First-principles data

Within RPBE, AlB2-type chromium diboride in No. 191 (remark: other calculations of this phase find no net moment) is found to have a net moment per formula unit of 1.61 μB.

niobium nitride in No. 221 was studied in r²SCAN, where its net moment per formula unit equals 0.00 μB.

Hf3 O8 Rb2 in No. 11 was studied in HSE, where its net moment per formula unit equals 0.00 μB.

Within r²SCAN, H36 Mg15 Os6 Sb2 in No. 164 is found to have a net moment per formula unit of 0.00 μB.

Mn3 Sn1 in No. 194 was studied in GGA-PBEsol (remark: other calculations of this phase find no net moment), where its net moment per formula unit equals 4.92 μB.

Within r²SCAN, Li3Ni6BeB2 in R-3m is found to have a net moment per formula unit of 0.00 μB.

Mo1 Na1 O6 V1 in No. 8 was studied in r2SCAN+rVV10, where its net moment per formula unit equals 0.00 μB.

manganese selenide in No. 166 was studied in HSEsol, where its net moment per formula unit equals 0.00 μB.

Ag1 Al1 Co3 in No. 160 was studied in r²SCAN (remark: another spin order may be lower), where its net moment per formula unit equals 4.89 μB.

N3 Pr4 in No. 166 was studied in r²SCAN (remark: 4f moments left out), where its net moment per formula unit equals 0.41 μB.

Within r2SCAN+D3(BJ), Hf1 Se2 Te2 V1 in No. 156 (remark: another spin order may be lower) is found to have a net moment per formula unit of 1.20 μB.

Within r²SCAN, Ni3 S3 Zr1 in No. 148 is found to have a net moment per formula unit of 0.00 μB.

Ag1 Br6 Rb2 Sc1 in No. 225 was studied in r²SCAN, where its net moment per formula unit equals 0.00 μB.

CaMgO2 in R-3m was studied in r2SCAN+rVV10, where its net moment per formula unit equals 0.00 μB.

Within MVS, Al2 F6 Mo1 Na1 in No. 225 (remark: another spin order may be lower) is found to have a net moment per formula unit of 3.00 μB.

Co1 Ir1 in No. 123 was studied in GGA-PBE (remark: other calculations of this phase find no net moment), where its net moment per formula unit equals 1.09 μB.

Co1 Fe6 Mn1 Ni6 Pt2 in No. 8 was studied in GGA-PBEsol (remark: another spin order may be lower), where its net moment per formula unit equals 24.73 μB.

Within r2SCAN+rVV10, zinc phosphorus triselenide in No. 163 is found to have a net moment per formula unit of 0.00 μB.

Within r²SCAN, Ho1 O6 Pb2 Sb1 in No. 14 (remark: 4f moments left out) is found to have a net moment per formula unit of 0.00 μB.

Al1 Cd5 Sc6 in No. 65 was studied in r²SCAN, where its net moment per formula unit equals 0.00 μB.

Within r²SCAN, La5In3Br in P63/mcm is found to have a net moment per formula unit of 0.00 μB.

Within PW91, L10 NiPt in No. 123 is found to have a net moment per formula unit of 1.07 μB.

C2 Sb1 Sn1 Zr3 in No. 11 was studied in r²SCAN, where its net moment per formula unit equals 0.00 μB.

Within r2SCAN+U, Cd1 Na2 O2 in No. 9 is found to have a net moment per formula unit of 0.00 μB.